First-principles data

r2SCAN run on K2ZnO2 [Ibam] finished: field gradient Vzz (K) = -3.32 ×10²¹ V/m², field gradient's asymmetry (K) = 0.72, quadrupole coupling size (K) = 4.85 MHz, highest NQR line (K) = 2.63 MHz, field gradient Vzz (Zn) = -3.86 ×10²¹ V/m², field gradient's asymmetry (Zn) = 0.62